tetragonal As2 Cu1 Pd1 Sr1 [P4/nmm, tetragonal] | r2SCAN meta-GGA | ΔH$_f$ -0.72 eV/atom
triclinic Cs2 Sb2 Se3 Te1 [P1, triclinic] | DFT (PBEsol) | ΔH$_f$ -0.62 eV/atom
monoclinic K2 O5 Te2 [P2$_1$/c, monoclinic] | r2SCAN meta-GGA | ΔH$_f$ -1.49 eV/atom
monoclinic Bi2 K1 Rb1 S4 [C2, monoclinic] | optB86b-vdW (remark: doubtful: it includes the strain energy of another functional's geometry) | ΔH$_f$ -0.87 eV/atom
A15 V$_3$Ga [Pm$\bar{3}$n, cubic] | DFT (PBEsol) | ΔH$_f$ -0.21 eV/atom
orthorhombic Ru6 V5 Zn1 [Cmmm, orthorhombic] | r2SCAN meta-GGA | ΔH$_f$ -0.35 eV/atom
ZnGa3 [P4/mmm] | r2SCAN meta-GGA | ΔH$_f$ 0.12 eV/atom
monoclinic Se2 Sn1 Te2 Zr1 [C2/m, monoclinic] | optB88-vdW | ΔH$_f$ -0.68 eV/atom